| Compound | Space group | Method | Result |
|---|---|---|---|
| MnFe2Al | P4/mmm | DFT (LDA) | unit cell volume (Z = 1) 44.34 Å³; volume per atom 11.08 Å³ |
| EuThGe$_{2}$O$_{7}$ | C2 | DFT-r2SCAN | unit cell volume 343.9 Å³; number of formula units Z 2; volume per atom 15.63 Å³ |
| Co$_{2}$Al$_{3}$ | I4/mmm | DFT-PBEsol | conventional cell volume (Z = 2) 121.0 Å³ |
| CaRhZn4 | Pmma | DFT-r2SCAN | unit cell volume 212.8 Å³; number of formula units Z 2 |
| Na$_{2}$TlIn$_{6}$ | R$\bar{3}$m | DFT-r2SCAN | unit cell volume (hexagonal axes, 27 atoms) 722.2 Å³; volume per atom 26.75 Å³ |
| Zr$_{2}$AlN MAX phase | - | DFT-r2SCAN | volume of the conventional unit cell 131.2 Å³; number of formula units Z 2 |
| Ag$_{2}$BeSnS$_{4}$ | I$\bar{4}$ | DFT-r2SCAN | cell volume V (Z = 2) 339.4 Å³ |
| Cd2Mg2SSe3 | Cm | DFT-PBEsol | unit cell volume (16 atoms) 420.6 Å³ |
| Na$_{3}$SiTe$_{3}$ | P2$_{1}$/c | r2SCAN+rVV10 | unit cell volume 850.1 Å³; number of formula units Z 4 |
| NaLi$_{2}$AuS$_{2}$ | Ibam | DFT-HSE06 | cell volume V 452.6 Å³; number of atoms in the cell 24 |
| Sn2GeSiO8 | R3m | rigid-ion Morse (force field) | volume of the unit cell (hexagonal axes) 849.4 Å³; number of formula units Z 3; volume per atom 23.59 Å³ |
| CoNiSi | F$\bar{4}$3m | DFT (LDA) | cell volume (12 atoms) 143.7 Å³ |